Simulation summary

indium monophosphide (InP), Va_In–Zn_In pair by hybrid DFT (HSE06) (remark: Zn_In–v_In(0) can rearrange into a lower defect; the host may rearrange around Zn_In–v_In(0); Zn_In–v_In can rearrange into a lower defect) => transition level above valence band (0/-3) 1.22 eV, transition level below conduction band (0/-3) 0.13 eV
indium gallium zinc oxide (InGaZnO4) (P2/m), F_i–Al_Ga pair, an ordered alloy by PBE0 (remark: Al_Ga–F_i(+1) can rearrange into a lower defect; Al_Ga–F_i can rearrange into a lower defect) => transition level above valence band (+2/+1) 0.43 eV, transition level above valence band (+1/0) 0.79 eV
Hf7ZrO16 (P1), Al on Zr's site by hybrid DFT (HSE06) => transition level above valence band (+1/-1) 1.24 eV, transition level below conduction band (+1/-1) 4.67 eV
BaHI3O9 (P21/c), F_O, site 4e at 0.34 0.7 0.74 by hybrid DFT (HSE06) => transition level above valence band (+1/-1) 2.71 eV, transition level below conduction band (+1/-1) 2.02 eV
GeTa2O6 (Cc), Ga on Ge's site by hybrid DFT (HSE06) (remark: further charges may be stable) => transition level above valence band (+1/-1) 1.77 eV, transition level below conduction band (+1/-1) 1.53 eV
rock salt scandium(III) nitride, Si_N by r2SCAN with HSE06 band edges (remark: further charges may be stable) => transition level above valence band (+1/0) 0.64 eV, transition level below conduction band (+1/0) 0.28 eV, transition level above valence band (0/-1) 0.87 eV, transition level below conduction band (0/-1) 0.05 eV
Te2O3F2 (P-1), C_O, site 2i at 0.01 0.87 0.7 by hybrid DFT (HSE06) (remark: further charges may be stable) => transition level above valence band (+4/+2) 1.64 eV, transition level below conduction band (+4/+2) 3.02 eV, transition level above valence band (+2/-2) 2.75 eV, transition level below conduction band (+2/-2) 1.91 eV
Mg2Mo3O8 (P63mc), O vacancy, site 2a at 0 0 0.08 by hybrid DFT (HSE06) (remark: further charges may be stable) => transition level above valence band (+1/0) 0.89 eV, transition level below conduction band (+1/0) 1.01 eV